DFT results

| Crystal | Symmetry | Theory | Result |
|---|---|---|---|
| Mg15NiO16 | R-3m | r²SCAN+U | unit cell volume (hexagonal axes) 890.9 Å³; number of atoms in the cell 96 |
| SnSiN2 | P-6m2 | rev-vdW-DF2 | unit cell volume 58.19 Å³; number of formula units Z 1 |
| Pd5Au | P4/mmm | EAM (force field) | unit cell volume 90.59 Å³; number of atoms in the cell 6; volume per atom 15.10 Å³ |
| InAlPAs | R3m | GFN1-xTB (tight binding) | unit cell volume (hexagonal axes) 283.0 Å³; number of formula units Z 3 |
| HfTi3Si4 | Pmc21 | PET-OMat-S (machine-learned potential) | unit cell volume (16 atoms) 249.0 Å³ |
| ThSb2O7 | Imma | HSE06 | unit cell volume (40 atoms) 542.8 Å³; volume per atom 13.57 Å³ |
| hexagonal InN | - | PBE | unit cell volume (Z = 2) 63.95 Å³ |
| Cs3SrCa2Bi3 | Pmmn | PBE | unit cell volume (18 atoms) 865.3 Å³ |
| ZrTi3N2 | Amm2 | mBEEF | unit cell volume 157.5 Å³; number of atoms in the cell 12 |
| Ca47NiSn16O16 | Fmm2 | r2SCAN | unit cell volume 7152 Å³; number of formula units Z 4 |
| Ti8O | P-3m1 | r2SCAN | unit cell volume (9 atoms) 140.4 Å³ |
| RbLiO | F-43m | r2SCAN | unit cell volume 226.3 Å³; number of formula units Z 4 |
| marcasite-type RuP2 | Pnnm | BLYP | unit cell volume 93.54 Å³; number of formula units Z 2 |
| HfZr2Se6 | P-3m1 | PBE | unit cell volume 214.1 Å³; number of formula units Z 1 |
| FeGeAl | I4mm | PBEsol | unit cell volume (Z = 2) 77.86 Å³ |
| In4P2AsSb | Amm2 | PBEsol+D3(BJ) | unit cell volume 436.9 Å³; number of atoms in the cell 16 |